Compound, Symmetry, Theory, Result
Ru6Zr2B, "Fm-3m, No. 225", r2SCAN meta-GGA, interband contribution to ε_2 at 0.5 eV 139; interband contribution to ε_2 at 0.75 eV 72; interband contribution to ε_2 at 1 eV 40; interband contribution to ε_2 at 1.25 eV 34; interband contribution to ε_2 at 1.5 eV 25; interband contribution to ε_2 at 2 eV 23
Ga4Cu2La3, "C2/m, No. 12", r2SCAN meta-GGA, "mean ε2 over 800–2500 nm (interband only, no Drude term) 34"
Ca5Ge2Te2, "Cmce, No. 64", r²SCAN+rVV10, germanium 4s occupation number per atom 1.6; DOS-weighted average of E − E_VBM over occupied Ge 4s states -7.46 eV; germanium 4p occupation number per atom 4.1; DOS-weighted average of E − E_VBM over occupied Ge 4p states -1.12 eV; tellurium 5s occupation number per atom 1.8; DOS-weighted average of E − E_VBM over occupied Te 5s states -11.25 eV
Ti2CN, R-3m, r2SCAN meta-GGA, superconducting energy gap 0.30 meV; relative spread of SC gap values 56 %; London penetration length 38 nm; SC coherence length (ξ) 320 nm; Sommerfeld constant γ including the electron-phonon factor (1 + λ) 4.5 mJ/(K² mol of formula units); density of states at the Fermi level for both spins 0.33 per eV per atom